## lanthanum iridium germanide La₃Ir₂Ge₄ (No. 12)
DFT (r2SCAN) results
absorption of a small sphere in water (400 to 700 nm): 15 μm²/μm³
absorption of a small sphere in water (700 to 1350 nm): 5.5 μm²/μm³

## scandium platinum gallium germanide Sc₂Pt₂Ga₃Ge (No. 8)
DFT (r2SCAN) results
absorption of a small sphere in water (400 to 700 nm): 13 μm²/μm³
absorption of a small sphere in water (700 to 1350 nm): 4.7 μm²/μm³

## lanthanum ruthenium phosphide La₃Ru₄P₄ (No. 71)
DFT (r2SCAN) results
absorption of a small sphere in water (400 to 700 nm): 14 μm²/μm³
absorption of a small sphere in water (700 to 1350 nm): 5.2 μm²/μm³

## chromium manganese boride CrMnB₄ (No. 71)
DFT (r2SCAN) results
absorption of a small sphere in water (400 to 700 nm): 13 μm²/μm³
absorption of a small sphere in water (700 to 1350 nm): 5.8 μm²/μm³

## La-Mg-In compound LaMg₄In₂ (No. 136)
DFT (r2SCAN) results
absorption of a small sphere in water (400 to 700 nm): 16 μm²/μm³
absorption of a small sphere in water (700 to 1350 nm): 4.1 μm²/μm³

## La3Ge5 (P-62c)
DFT (r2SCAN) results
absorption of a small sphere in water (400 to 700 nm): 14 μm²/μm³
absorption of a small sphere in water (700 to 1350 nm): 4.2 μm²/μm³

## Hf2InN (P63/mmc)
DFT (r2SCAN) results
absorption of a small sphere in water (400 to 700 nm): 13 μm²/μm³
absorption of a small sphere in water (700 to 1350 nm): 5.1 μm²/μm³

## Ti-Ir-Ga compound Ti₂IrGa (No. 65)
DFT (r2SCAN) results
absorption of a small sphere in water (400 to 700 nm): 13 μm²/μm³
absorption of a small sphere in water (700 to 1350 nm): 5.1 μm²/μm³

## YMgGaSn (Pmmm)
DFT (r2SCAN) results
absorption of a small sphere in water (400 to 700 nm): 15 μm²/μm³
absorption of a small sphere in water (700 to 1350 nm): 4.9 μm²/μm³

## T-50 B
DFT (r2SCAN) results
absorption of a small sphere in water (400 to 700 nm): 22 μm²/μm³
absorption of a small sphere in water (700 to 1350 nm): 16 μm²/μm³

## calcium rhodium boride CaRh₁₂B₆ (No. 166)
DFT (r2SCAN) results
absorption of a small sphere in water (400 to 700 nm): 14 μm²/μm³
absorption of a small sphere in water (700 to 1350 nm): 4.3 μm²/μm³

## La-Rh-Al compound La₂RhAl (No. 38)
DFT (r2SCAN) results
absorption of a small sphere in water (400 to 700 nm): 19 μm²/μm³
absorption of a small sphere in water (700 to 1350 nm): 4.4 μm²/μm³

## La4NiGa3 (Pmm2)
DFT (r2SCAN) results
absorption of a small sphere in water (400 to 700 nm): 17 μm²/μm³
absorption of a small sphere in water (700 to 1350 nm): 5.2 μm²/μm³

## Ta-Nb-Au compound Ta₂NbAu (No. 123)
DFT (r2SCAN) results
absorption of a small sphere in water (400 to 700 nm): 13 μm²/μm³
absorption of a small sphere in water (700 to 1350 nm): 4.4 μm²/μm³

## silver cobalt selenide AgCo₄Se₈ (No. 216)
DFT (r2SCAN) results
absorption of a small sphere in water (400 to 700 nm): 19 μm²/μm³
absorption of a small sphere in water (700 to 1350 nm): 8.7 μm²/μm³

## Pd-Cu-Zn-Al compound Pd₂CuZn₃Al₃ (No. 189)
DFT (r2SCAN) results
absorption of a small sphere in water (400 to 700 nm): 13 μm²/μm³
absorption of a small sphere in water (700 to 1350 nm): 3.8 μm²/μm³

## La2Ru (C2/m)
r2SCAN+rVV10 results
absorption of a small sphere in water (400 to 700 nm): 13 μm²/μm³
absorption of a small sphere in water (700 to 1350 nm): 4.5 μm²/μm³

## Y-Cu-In compound Y₅Cu₄In (No. 123)
DFT (r2SCAN) results
absorption of a small sphere in water (400 to 700 nm): 21 μm²/μm³
absorption of a small sphere in water (700 to 1350 nm): 8.8 μm²/μm³

## barium nickel copper phosphide Ba₂NiCuP₂ (No. 187)
DFT (r2SCAN) results
absorption of a small sphere in water (400 to 700 nm): 19 μm²/μm³
absorption of a small sphere in water (700 to 1350 nm): 11 μm²/μm³

## Ba-Ir-Au-Sn compound Ba₂Ir₃AuSn₄ (No. 115)
DFT (r2SCAN) results
absorption of a small sphere in water (400 to 700 nm): 27 μm²/μm³
absorption of a small sphere in water (700 to 1350 nm): 6.1 μm²/μm³

## Nb-Mo-Rh compound Nb₆Mo₅Rh (No. 71)
DFT (r2SCAN) results
absorption of a small sphere in water (400 to 700 nm): 11 μm²/μm³
absorption of a small sphere in water (700 to 1350 nm): 3.2 μm²/μm³

## quadruple perovskite YCu₃Mn₄O₁₂
r2SCAN+U results
absorption of a small sphere in water (400 to 700 nm): 7.6 μm²/μm³
absorption of a small sphere in water (700 to 1350 nm): 3.4 μm²/μm³

## Li₂Mg₂PdAuGa₂ (No. 115)
DFT (r2SCAN) results
absorption of a small sphere in water (400 to 700 nm): 31 μm²/μm³
absorption of a small sphere in water (700 to 1350 nm): 1.7 μm²/μm³

## Ir-Cu-Ga compound Ir₅CuGa₆ (No. 10)
DFT (r2SCAN) results
absorption of a small sphere in water (400 to 700 nm): 16 μm²/μm³
absorption of a small sphere in water (700 to 1350 nm): 5.0 μm²/μm³